Computed values

Ga2SeS (space group Pnma)
functional: r2SCAN+D4
magnetic moment per formula unit: 0.00 μB

Y2MnBBi (space group Cmm2)
functional: r2SCAN+rVV10
remark: the magnetic order is undecided
magnetic moment per formula unit: 1.72 μB

Y18Cu6ZrSi5S42 (space group R3)
functional: r2SCANh
magnetic moment per formula unit: 0.00 μB

VSSe (space group Cm)
functional: BEEF-vdW
remark: another spin order may be lower
magnetic moment per formula unit: 0.91 μB

YCo3Ni2 (space group P6/mmm)
functional: r²SCAN
magnetic moment per formula unit: 5.78 μB

KNpO2(NO3)3 (space group C2/c)
functional: r2SCAN+U
magnetic moment per formula unit: 1.00 μB

MoPt2S6 (space group C2/m)
functional: MS-PBEl
remark: another spin order may be lower
magnetic moment per formula unit: 1.99 μB

Hg2BOF3 (space group Pnma)
functional: r2SCAN+rVV10
magnetic moment per formula unit: 0.00 μB

PrPtPdIn (space group P6_3mc)
functional: DFT-LDA
remark: another spin order may be lower
magnetic moment per formula unit: 2.09 μB

FeGaB (space group I4_1/amd)
functional: r²SCAN
magnetic moment per formula unit: 0.00 μB

MoFe2B4 (space group Immm)
functional: GGA-PBE
remark: other calculations of this phase find no net moment
magnetic moment per formula unit: 1.43 μB

ReGa3 (space group Pnma)
functional: r²SCAN
magnetic moment per formula unit: 0.00 μB

CrFeAlB2 (space group Amm2)
functional: r²SCAN
magnetic moment per formula unit: 1.0 μB

TiFe2Ga5 (space group I4/mmm)
functional: GGA-PBEsol
remark: another spin order may be lower
magnetic moment per formula unit: 3.21 μB

ZrV2H5 (space group R3)
functional: r²SCAN
magnetic moment per formula unit: 0.00 μB

CuReO4 (space group P2/c)
functional: r²SCAN
magnetic moment per formula unit: 0.00 μB

MgFe4Sn6 (space group I-42m)
functional: BEEF-vdW
remark: other calculations of this phase find no net moment
magnetic moment per formula unit: 6.57 μB

ScInS2 (space group R-3m)
functional: r²SCAN
magnetic moment per formula unit: 0.00 μB

Li2ZnSb (space group Fm-3m)
functional: r²SCAN
magnetic moment per formula unit: 0.00 μB

hexagonal K2MnF6
functional: HSE
remark: the magnetic order is undecided
magnetic moment per formula unit: 3.00 μB

MnCoSn (space group I4mm)
functional: LDA (VWN)
remark: another spin order may be lower
magnetic moment per formula unit: 4.39 μB

Ta6Co6Si (space group P63/mmc)
functional: r²SCAN
magnetic moment per formula unit: 0.00 μB

BaCdGeTe4 (space group Ama2)
functional: r2SCAN+rVV10
magnetic moment per formula unit: 0.00 μB

Li2UN2 (space group P-3m1)
functional: DFT-LDA
remark: other calculations of this phase find no net moment
magnetic moment per formula unit: 1.19 μB